Calculated properties

r2SCAN meta-GGA run on Ca2Au9Sn (R-3m) finished: energy above hull = 101 meV/atom, cohesive energy = 3.54 eV/atom, states at Fermi level = 0.28 per eV per atom, unenhanced Sommerfeld coefficient = 7.9 mJ/(mol K²), density = 13.11 g/cm³, formation energy with spin-orbit coupling = -0.360 eV/atom
r2SCAN meta-GGA run on V4MoSn (No. 123) finished: energy above hull = 90 meV/atom, cohesive energy = 4.65 eV/atom, states at Fermi level = 0.61 per eV per atom, unenhanced Sommerfeld coefficient = 8.58 mJ/(mol K²), density = 7.62 g/cm³, formation energy with spin-orbit coupling = -0.051 eV/atom
r²SCAN+rVV10 run on SrZrSb2 (No. 160) finished: energy above hull = 58 meV/atom, cohesive energy = 4.34 eV/atom, states at Fermi level = 0.24 per eV per atom, unenhanced Sommerfeld coefficient = 2.28 mJ/(mol K²), density = 5.78 g/cm³, formation energy with spin-orbit coupling = -0.960 eV/atom
r2SCAN meta-GGA run on La12Fe3In2 (No. 139) finished: energy above hull = 101 meV/atom, cohesive energy = 3.96 eV/atom, states at Fermi level = 0.89 per eV per atom, unenhanced Sommerfeld coefficient = 35.7 mJ/(mol K²), density = 6.29 g/cm³
r2SCAN meta-GGA run on Hf3Ti3NiSb2 (No. 189) finished: energy above hull = 0.0 meV/atom, cohesive energy = 5.29 eV/atom, states at Fermi level = 0.67 per eV per atom, unenhanced Sommerfeld coefficient = 14.13 mJ/(mol K²), density = 9.53 g/cm³, formation energy with spin-orbit coupling = -0.528 eV/atom
r2SCAN meta-GGA run on La3RuAl3Si2 (No. 189) finished: energy above hull = 58 meV/atom, cohesive energy = 4.92 eV/atom, states at Fermi level = 0.50 per eV per atom, unenhanced Sommerfeld coefficient = 10.62 mJ/(mol K²), density = 5.47 g/cm³
r2SCAN meta-GGA run on Au8Ge (No. 139) finished: energy above hull = 76 meV/atom, cohesive energy = 3.40 eV/atom, states at Fermi level = 0.34 per eV per atom, unenhanced Sommerfeld coefficient = 7.29 mJ/(mol K²), density = 17.26 g/cm³, formation energy with spin-orbit coupling = 0.078 eV/atom
r2SCAN meta-GGA run on Cu4Au5Zn (No. 123) finished: energy above hull = 7 meV/atom, cohesive energy = 3.50 eV/atom, states at Fermi level = 0.28 per eV per atom, unenhanced Sommerfeld coefficient = 6.5 mJ/(mol K²), density = 14.7 g/cm³, formation energy with spin-orbit coupling = -0.098 eV/atom
r2SCAN meta-GGA run on MgTi5Pd6 (No. 71) finished: energy above hull = 30 meV/atom, cohesive energy = 4.70 eV/atom, states at Fermi level = 0.77 per eV per atom, unenhanced Sommerfeld coefficient = 22.0 mJ/(mol K²), density = 8.05 g/cm³
r2SCAN meta-GGA run on Ba3Pt2Zn2 (No. 71) finished: energy above hull = 38 meV/atom, cohesive energy = 3.55 eV/atom, states at Fermi level = 0.60 per eV per atom, unenhanced Sommerfeld coefficient = 9.87 mJ/(mol K²), density = 7.62 g/cm³, formation energy with spin-orbit coupling = -0.602 eV/atom
r2SCAN meta-GGA run on Mg8CoSn2 (No. 12) finished: energy above hull = 113 meV/atom, cohesive energy = 2.30 eV/atom, states at Fermi level = 0.39 per eV per atom, unenhanced Sommerfeld coefficient = 10.0 mJ/(mol K²), density = 3.47 g/cm³, formation energy with spin-orbit coupling = -0.030 eV/atom
r2SCAN meta-GGA run on Sr4In2N (No. 141) finished: energy above hull = 0.0 meV/atom, cohesive energy = 3.04 eV/atom, states at Fermi level = 0.42 per eV per atom, unenhanced Sommerfeld coefficient = 6.86 mJ/(mol K²), density = 4.69 g/cm³ [experiment: density 4.69 g/cm³ (tetragonal, calculated from X-ray cell)]
r2SCAN meta-GGA run on Zr6Zn23C (No. 225) finished: energy above hull = 0.0 meV/atom, cohesive energy = 2.88 eV/atom, states at Fermi level = 0.42 per eV per atom, unenhanced Sommerfeld coefficient = 30.0 mJ/(mol K²), density = 7.63 g/cm³
r2SCAN meta-GGA run on V6MoRu (No. 38) finished: energy above hull = 36 meV/atom, cohesive energy = 5.18 eV/atom, states at Fermi level = 1.04 per eV per atom, unenhanced Sommerfeld coefficient = 19.68 mJ/(mol K²), density = 7.74 g/cm³
r2SCAN meta-GGA run on HfV2Al4 (No. 139) finished: energy above hull = 0.0 meV/atom, cohesive energy = 4.72 eV/atom, states at Fermi level = 0.25 per eV per atom, unenhanced Sommerfeld coefficient = 4.20 mJ/(mol K²), density = 5.83 g/cm³, formation energy with spin-orbit coupling = -0.425 eV/atom
r2SCAN meta-GGA run on Heusler Ni2MnGe (Fm-3m) finished: energy above hull = 20 meV/atom, cohesive energy = 4.39 eV/atom, states at Fermi level = 0.52 per eV per atom, unenhanced Sommerfeld coefficient = 4.92 mJ/(mol K²), density = 8.48 g/cm³
r2SCAN meta-GGA run on Ca4ScIn5 (No. 123) finished: energy above hull = 20 meV/atom, cohesive energy = 3.00 eV/atom, states at Fermi level = 0.44 per eV per atom, unenhanced Sommerfeld coefficient = 10.4 mJ/(mol K²), density = 4.80 g/cm³
r2SCAN meta-GGA run on CsCl-type RhIn finished: energy above hull = 0.0 meV/atom, cohesive energy = 4.44 eV/atom, states at Fermi level = 0.64 per eV per atom, unenhanced Sommerfeld coefficient = 3.04 mJ/(mol K²), density = 10.99 g/cm³
r2SCAN meta-GGA run on Mg6Cu16Si7-type Nb6Ni16Ge7 finished: energy above hull = 3 meV/atom, cohesive energy = 5.22 eV/atom, states at Fermi level = 0.64 per eV per atom, unenhanced Sommerfeld coefficient = 43.8 mJ/(mol K²), density = 9.09 g/cm³
r2SCAN meta-GGA run on ZrNi9In2 (No. 166) finished: energy above hull = 49 meV/atom, cohesive energy = 4.54 eV/atom, states at Fermi level = 0.81 per eV per atom, unenhanced Sommerfeld coefficient = 22.9 mJ/(mol K²), density = 9.07 g/cm³
r2SCAN meta-GGA run on Sc4V2In3N3 (C2/c) finished: energy above hull = 72 meV/atom, cohesive energy = 5.07 eV/atom, states at Fermi level = 0.35 per eV per atom, unenhanced Sommerfeld coefficient = 10.0 mJ/(mol K²), density = 5.85 g/cm³
r2SCAN meta-GGA run on Tl2CrPuS4 (P2/m) finished: energy above hull = 82 meV/atom, cohesive energy = 3.96 eV/atom, states at Fermi level = 0.15 per eV per atom, unenhanced Sommerfeld coefficient = 2.80 mJ/(mol K²), density = 7.18 g/cm³, formation energy with spin-orbit coupling = -1.081 eV/atom
r2SCAN meta-GGA run on TiCo4Al5 (No. 123) finished: energy above hull = 24 meV/atom, cohesive energy = 4.66 eV/atom, states at Fermi level = 0.43 per eV per atom, unenhanced Sommerfeld coefficient = 10.2 mJ/(mol K²), density = 5.66 g/cm³
r2SCAN meta-GGA run on Ti8PdSn2 (C2/m) finished: energy above hull = 64 meV/atom, cohesive energy = 4.68 eV/atom, states at Fermi level = 0.86 per eV per atom, unenhanced Sommerfeld coefficient = 22.2 mJ/(mol K²), density = 6.21 g/cm³, formation energy with spin-orbit coupling = -0.309 eV/atom
r2SCAN meta-GGA run on Mg8Pd2Zn (No. 8) finished: energy above hull = 37 meV/atom, cohesive energy = 2.42 eV/atom, states at Fermi level = 0.33 per eV per atom, unenhanced Sommerfeld coefficient = 8.5 mJ/(mol K²), density = 3.75 g/cm³
r2SCAN meta-GGA run on Cu2Ag3In4 (No. 12) finished: energy above hull = 93 meV/atom, cohesive energy = 2.86 eV/atom, states at Fermi level = 0.29 per eV per atom, unenhanced Sommerfeld coefficient = 6.21 mJ/(mol K²), density = 8.53 g/cm³
r2SCAN meta-GGA run on Ti5S4 (No. 87) finished: energy above hull = 84 meV/atom, cohesive energy = 5.34 eV/atom, states at Fermi level = 0.82 per eV per atom, unenhanced Sommerfeld coefficient = 17.37 mJ/(mol K²), density = 4.12 g/cm³
r2SCAN meta-GGA run on FeInZrS3 (Cmcm) finished: energy above hull = 73 meV/atom, cohesive energy = 4.66 eV/atom, states at Fermi level = 0.22 per eV per atom, unenhanced Sommerfeld coefficient = 3.12 mJ/(mol K²), density = 4.63 g/cm³
r²SCAN+rVV10 run on GeSbS (No. 12) finished: energy above hull = 68 meV/atom, cohesive energy = 3.44 eV/atom, states at Fermi level = 0.17 per eV per atom, unenhanced Sommerfeld coefficient = 1.20 mJ/(mol K²), density = 4.83 g/cm³, formation energy with spin-orbit coupling = -0.132 eV/atom
r²SCAN+rVV10 run on SrLa4Te5 (I4/mmm) finished: energy above hull = 15 meV/atom, cohesive energy = 5.00 eV/atom, states at Fermi level = 0.61 per eV per atom, unenhanced Sommerfeld coefficient = 14.4 mJ/(mol K²), density = 6.22 g/cm³, formation energy with spin-orbit coupling = -1.860 eV/atom
r2SCAN meta-GGA run on Pd5PtSb2 (No. 55) finished: energy above hull = 83 meV/atom, cohesive energy = 4.23 eV/atom, states at Fermi level = 0.81 per eV per atom, unenhanced Sommerfeld coefficient = 15.28 mJ/(mol K²), density = 12.35 g/cm³, formation energy with spin-orbit coupling = -0.308 eV/atom
r²SCAN+rVV10 run on InMo3Te3 (P63/m) finished: energy above hull = 0.0 meV/atom, cohesive energy = 4.30 eV/atom, states at Fermi level = 0.06 per eV per atom, unenhanced Sommerfeld coefficient = 1.05 mJ/(mol K²), density = 7.35 g/cm³, formation energy with spin-orbit coupling = -0.270 eV/atom